formula	symmetry	theory	result
Zr3C2Bi2	R-3m	r²SCAN	volume of the conventional unit cell (hexagonal axes) 425.5 Å³; number of formula units Z 3
Zr-Ag compound ZrAg3	I4/mmm	r²SCAN	unit cell volume (Z = 2) 146.9 Å³